DFT results

Formula, Space group, Method, Result
cubic CoNiZnGe, F-43m, HSE06, net magnetic moment per formula unit 1.67 μB
trigonal LaRhSbO6, P312, r2SCAN, net moment 1.00 μB per formula unit